Computed values

Mg3Rh2PtZn3 [P-62m] / r2SCAN meta-GGA / energy above the convex hull 111 meV/atom / E_coh 3.34 eV per atom / DOS at the Fermi level 0.31 per eV per atom / band value of the electronic specific heat coefficient 6.66 mJ/(mol K²) / density ρ 8.12 g cm⁻³ / formation energy with SOC -0.427 eV per atom
Ca2FeRuB2 [P-4m2] / r2SCAN+rVV10 / energy above the convex hull 55 meV/atom / E_coh 5.01 eV per atom / DOS at the Fermi level 0.33 per eV per atom / band value of the electronic specific heat coefficient 4.68 mJ/(mol K²) / density ρ 3.81 g cm⁻³
Mg2In3Bi2 [C2/m] / r2SCAN+rVV10 / energy above the convex hull 115 meV/atom / E_coh 2.42 eV per atom / DOS at the Fermi level 0.34 per eV per atom / band value of the electronic specific heat coefficient 5.67 mJ/(mol K²) / density ρ 7.18 g cm⁻³ / formation energy with SOC -0.029 eV per atom
CrRu [P63/mmc] / r2SCAN meta-GGA / energy above the convex hull 205 meV/atom / E_coh 4.69 eV per atom / DOS at the Fermi level 0.64 per eV per atom / band value of the electronic specific heat coefficient 3.02 mJ/(mol K²) / density ρ 10.12 g cm⁻³
Nb2CuAl3 [R-3m] / r2SCAN meta-GGA / energy above the convex hull 0.0 meV/atom / E_coh 5.08 eV per atom / DOS at the Fermi level 0.10 per eV per atom / band value of the electronic specific heat coefficient 1.44 mJ/(mol K²) / density ρ 6.06 g cm⁻³
half-Heusler LiInSn [F-43m] / r2SCAN meta-GGA / energy above the convex hull 36 meV/atom / E_coh 2.68 eV per atom / DOS at the Fermi level 0.04 per eV per atom / band value of the electronic specific heat coefficient 0.27 mJ/(mol K²) / density ρ 5.28 g cm⁻³ / formation energy with SOC -0.270 eV per atom
InGa2Sn [P4/mmm] / r2SCAN meta-GGA / energy above the convex hull 161 meV/atom / E_coh 2.67 eV per atom / DOS at the Fermi level 0.44 per eV per atom / band value of the electronic specific heat coefficient 4.12 mJ/(mol K²) / density ρ 6.88 g cm⁻³ / formation energy with SOC 0.163 eV per atom
NaV3Br8 [R-3m] / r2SCAN+U+rVV10 / energy above the convex hull 21 meV/atom / DOS at the Fermi level 0.34 per eV per atom / band value of the electronic specific heat coefficient 9.6 mJ/(mol K²) / density ρ 4.28 g cm⁻³
LaTh5N6 [C2/m] / r2SCAN meta-GGA / energy above the convex hull 4 meV/atom / E_coh 6.91 eV per atom / DOS at the Fermi level 0.42 per eV per atom / band value of the electronic specific heat coefficient 12.0 mJ/(mol K²) / density ρ 10.96 g cm⁻³ / formation energy with SOC -1.711 eV per atom
rhombohedral AgSbTe2 / r2SCAN+rVV10 / energy above the convex hull 11 meV/atom / E_coh 2.84 eV per atom / DOS at the Fermi level 0.25 per eV per atom / band value of the electronic specific heat coefficient 2.32 mJ/(mol K²) / density ρ 7.24 g cm⁻³ / formation energy with SOC -0.091 eV per atom; vs measured: AgSbTe2 (Fm-3m): density = 7.12 g/cm³ (X-ray density), formation enthalpy = -44.5 kJ/mol (298 K, EMF)
CoMnS3 [P-1] / r2SCAN meta-GGA / energy above the convex hull 73 meV/atom / E_coh 4.02 eV per atom / DOS at the Fermi level 0.15 per eV per atom / band value of the electronic specific heat coefficient 1.80 mJ/(mol K²) / density ρ 4.24 g cm⁻³
Ba2Pd6Sb [C2/m] / r2SCAN meta-GGA / energy above the convex hull 75 meV/atom / E_coh 4.03 eV per atom / DOS at the Fermi level 0.60 per eV per atom / band value of the electronic specific heat coefficient 12.69 mJ/(mol K²) / density ρ 8.94 g cm⁻³ / formation energy with SOC -0.559 eV per atom
La2Pd3Si5 [Ibam] / r2SCAN meta-GGA / energy above the convex hull 0.0 meV/atom / E_coh 5.22 eV per atom / DOS at the Fermi level 0.26 per eV per atom / band value of the electronic specific heat coefficient 6.1 mJ/(mol K²) / density ρ 6.77 g cm⁻³
YSc2Au6 [C2/m] / r2SCAN meta-GGA / energy above the convex hull 96 meV/atom / E_coh 4.43 eV per atom / DOS at the Fermi level 0.44 per eV per atom / band value of the electronic specific heat coefficient 9.27 mJ/(mol K²) / density ρ 12.98 g cm⁻³ / formation energy with SOC -0.808 eV per atom
MgV4AlC2 [P-6m2] / r2SCAN meta-GGA / energy above the convex hull 70 meV/atom / E_coh 5.34 eV per atom / DOS at the Fermi level 0.60 per eV per atom / band value of the electronic specific heat coefficient 11.28 mJ/(mol K²) / density ρ 4.63 g cm⁻³
Fe2Pt [Pnma] / r2SCAN meta-GGA / energy above the convex hull 37 meV/atom / E_coh 5.22 eV per atom / DOS at the Fermi level 0.54 per eV per atom / band value of the electronic specific heat coefficient 3.81 mJ/(mol K²) / density ρ 12.69 g cm⁻³ / formation energy with SOC -0.208 eV per atom
MgHf3P4 [P2/c] / r2SCAN meta-GGA / energy above the convex hull 25 meV/atom / E_coh 5.52 eV per atom / DOS at the Fermi level 0.32 per eV per atom / band value of the electronic specific heat coefficient 6.08 mJ/(mol K²) / density ρ 7.84 g cm⁻³ / formation energy with SOC -1.229 eV per atom
AmSe2Br2 [C2/m] / r2SCAN+rVV10 / energy above the convex hull 53 meV/atom / E_coh 3.45 eV per atom / DOS at the Fermi level 0.60 per eV per atom / band value of the electronic specific heat coefficient 7.05 mJ/(mol K²) / density ρ 6.32 g cm⁻³ / formation energy with SOC -1.251 eV per atom
PtAg3 [R-3m] / r2SCAN meta-GGA / energy above the convex hull 6 meV/atom / E_coh 3.61 eV per atom / DOS at the Fermi level 0.33 per eV per atom / band value of the electronic specific heat coefficient 3.12 mJ/(mol K²) / density ρ 13.03 g cm⁻³ / formation energy with SOC -0.030 eV per atom
Ta3Nb2Ir [Cmmm] / r2SCAN meta-GGA / energy above the convex hull 44 meV/atom / E_coh 7.63 eV per atom / DOS at the Fermi level 0.48 per eV per atom / band value of the electronic specific heat coefficient 6.72 mJ/(mol K²) / density ρ 14.83 g cm⁻³ / formation energy with SOC -0.330 eV per atom
Pd5Ag2Au2 [P-1] / r2SCAN meta-GGA / energy above the convex hull 9 meV/atom / E_coh 3.76 eV per atom / DOS at the Fermi level 0.68 per eV per atom / band value of the electronic specific heat coefficient 14.49 mJ/(mol K²) / density ρ 13.2 g cm⁻³ / formation energy with SOC -0.088 eV per atom
C24H12Cl4N4O2S8 [P-1] / r2SCAN+rVV10 / energy above the convex hull 344 meV/atom / E_coh 4.94 eV per atom / DOS at the Fermi level 0.10 per eV per atom / band value of the electronic specific heat coefficient 12.4 mJ/(mol K²) / density ρ 1.93 g cm⁻³
ScV2Ru5B2 [Cmmm] / r2SCAN meta-GGA / energy above the convex hull 0.0 meV/atom / E_coh 6.26 eV per atom / DOS at the Fermi level 0.51 per eV per atom / band value of the electronic specific heat coefficient 12.0 mJ/(mol K²) / density ρ 8.93 g cm⁻³
Ti5RhIr4 [P4/mmm] / r2SCAN meta-GGA / energy above the convex hull 27 meV/atom / E_coh 6.64 eV per atom / DOS at the Fermi level 0.94 per eV per atom / band value of the electronic specific heat coefficient 22.1 mJ/(mol K²) / density ρ 12.44 g cm⁻³ / formation energy with SOC -0.900 eV per atom